First-principles data

1. CdHf in contact with a-ZrO$_2$: r²SCAN (remark: a learned potential made the glass; this method failed a lab check: effective work function on HfO₂) effective work function 3.73 eV
2. crystalline Ir3Au on amorphous Al2O3: r²SCAN (remark: a learned potential made the glass; this method failed its lab check) effective work function 5.401 eV